- CaMo3P (space group P-6m2): DFT (r2SCAN) formation energy from the elements 0.17 eV/atom
- Hf2GeO2 (space group P-1): DFT (r2SCAN) average volume per atom 14.3 Å³ per atom
- MgIn3Ga4 (space group C2/m): DFT (r2SCAN) Bader volume averaged over Mg sites 7.7 Å3, Bader volume averaged over In sites 26.8 Å3, Bader volume averaged over Ga sites 22.0 Å3
- Zr8Ti (space group I4/mmm): DFT (r2SCAN) absorption cross section per unit volume of a small sphere in water from 400 to 700 nm 15 μm²/μm³, absorption cross section per unit volume of a small sphere in water from 700 to 1350 nm 4.7 μm²/μm³
- NaTlTcCl6 (space group P-31c): r²SCAN+rVV10 shifted to the HSE06 gap computed energy difference ΔE (absorption onset minus band gap) 0.08 eV, direct absorption edge (α = 10 μm⁻¹) 2.77 eV, direct absorption coefficient at 589 nm 0.00 per μm, theoretical maximum power conversion efficiency of a 0.5 μm thick solar cell from direct absorption 10.3 %
- Pb2O3 (space group R-3), F_O center: r²SCAN+rVV10 with HSE06 band edges (remark: further charges may be stable) (+1/-1) defect level above the top of the valence band 1.62 eV, (+1/-1) defect level below the bottom of the conduction band 0.66 eV
- Rh4Sn3Ge (space group Pm): DFT (r2SCAN) formation energy from the elements -0.48 eV/atom
- Sr3Al2Sn2 (space group Immm): PBEsol+SOC maximum phonon energy 48 meV
- Pd5ZnP (space group P4/mmm): DFT (r2SCAN) (ρλ)_max (worst transport axis) 18.0 ×10⁻¹⁶ Ω m²
- a-ZrO2/Al3Lu interface: r²SCAN with HSE06 band edges (remark: a learned potential made the glass; doubtful) p-SBH 4.25 eV
- CaFe2As2 (space group I4/mmm): r²SCAN+DMFT at 600 K with no U on the anions and a fixed double counting visible light transmittance of a 10 nm metal film (DMFT) 43 %, band gap in the paramagnetic state (DMFT optics) 0.0 eV, DMFT optical conductivity integrated up to 0.5 eV, normalized to the band-structure value 98 %, α_DMFT(λ = 5000 nm) 17.5 per μm, reflectance at a wavelength of 5000 nm from dynamical mean-field theory 75 %, share of incident solar energy absorbed by a flat surface in DMFT 51 %
- monoclinic SrAl2O4: DFT (r2SCAN) slope of the CB edge energy vs. temperature at T = 300 K in a fixed cell -0.38 meV/K, fixed-lattice zero-point renormalisation of the conduction band edge -201 meV, electron–phonon renormalisation of the conduction band minimum at 300 K with fixed lattice parameters -268 meV